Computed values

According to r2SCAN, Sr2PdPt3Ga4 in P-4m2 has a density of states at the Fermi level with spin-orbit coupling of 0.44 per eV per atom.
According to r²SCAN+rVV10, Ba₂BiSb₂ in P4/mbm has a density of states at the Fermi level with spin-orbit coupling of 0.71 per eV per atom.
According to r2SCAN, La₂MnIr₃Sb₄ in P-4m2 has a density of states at the Fermi level with spin-orbit coupling of 0.43 per eV per atom.
According to r2SCAN, Hf₂CoNi in Amm2 has a density of states at the Fermi level with spin-orbit coupling of 0.61 per eV per atom and a cohesive energy including spin-orbit coupling of 5.71 eV per atom.
According to r2SCAN, CaPt₂SnSb in P2₁/m has a density of states at the Fermi level with spin-orbit coupling of 0.39 per eV per atom.
At the r2SCAN level, ScMgPtZn in F-43m shows a density of states at the Fermi level with spin-orbit coupling of 0.48 per eV per atom and a cohesive energy including spin-orbit coupling of 3.83 eV per atom.
At the r2SCAN level, NiRh9Ir2 in P4/mmm shows a density of states at the Fermi level with spin-orbit coupling of 1.13 per eV per atom and a cohesive energy including spin-orbit coupling of 5.39 eV per atom.
According to r2SCAN, Ti6ZnSb in P-6m2 has a density of states at the Fermi level with spin-orbit coupling of 0.74 per eV per atom.
According to r2SCAN, La₃Pt₄Zn₂ in C2/m has a density of states at the Fermi level with spin-orbit coupling of 0.57 per eV per atom and a cohesive energy including spin-orbit coupling of 4.92 eV per atom.
At the r2SCAN level, TaPt9Al2 in P4/mmm shows a density of states at the Fermi level with spin-orbit coupling of 0.39 per eV per atom and a cohesive energy including spin-orbit coupling of 5.82 eV per atom.
According to r2SCAN, IrCuIn₄ in P4/mmm has a density of states at the Fermi level with spin-orbit coupling of 0.47 per eV per atom.
According to r2SCAN, MgTi₄Ir₅ in P4/mmm has a density of states at the Fermi level with spin-orbit coupling of 0.59 per eV per atom and a cohesive energy including spin-orbit coupling of 6.10 eV per atom.